{"compound": "brucite Mg(OH)2", "space_group": "P-3m1", "system": "electrons", "method": "r2SCAN with spin–orbit coupling", "Seebeck coefficient at 300 K and a carrier concentration of 1e+18 cm⁻³ [μV/K]": -392, "Seebeck coefficient at 300 K and a carrier concentration of 1e+19 cm⁻³ [μV/K]": -203, "Seebeck coefficient at 300 K and a carrier concentration of 1e+20 cm⁻³ [μV/K]": -63}
{"compound": "AlBr₅Rb₂", "space_group": "I4mm", "method": "r2SCAN+rVV10", "energy separation between the two highest valence bands [eV]": 0.17}